Ti$_{2}$FeNi$_{9}$ (space group P4/mmm) was studied in r2SCAN, where its bandwidth of hyperbolic dispersion equals 0.00 eV and its mean imaginary part of the interband dielectric function from 800 to 2500 nm equals 46.

Ni$_{2}$FeGe (space group P4/mmm) was studied in r2SCAN, where its bandwidth of hyperbolic dispersion equals 0.00 eV and its mean imaginary part of the interband dielectric function from 800 to 2500 nm equals 50.

Within r2SCAN, AcIrAsO (space group P4/nmm) is found to have a bandwidth of hyperbolic dispersion of 0.47 eV and a mean imaginary part of the interband dielectric function from 800 to 2500 nm of 5.2.

Within r2SCAN, BaAu$_{2}$Si$_{2}$ (space group P4/nmm) is found to have a bandwidth of hyperbolic dispersion of 0.00 eV and a mean imaginary part of the interband dielectric function from 800 to 2500 nm of 25.